Calculated properties

crystal & symmetry & functional & remark & net magnetic moment [μB/formula unit] \\
\hline
BaLaTh₂Sb₃Te & P4/mmm & DFT (r2SCAN) & - & 0.00 \\
VBr₂Cl & Ama2 & r²SCAN+rVV10 & another spin order may be lower & 2.0 \\
Ba₂PdO₂F₂ & I4/mmm & DFT (r2SCAN) & the magnetic order is undecided & 0.16 \\
barium zirconium oxide (BaZrO₂) & P4/mmm & DFT (r2SCAN) & - & 0.00 \\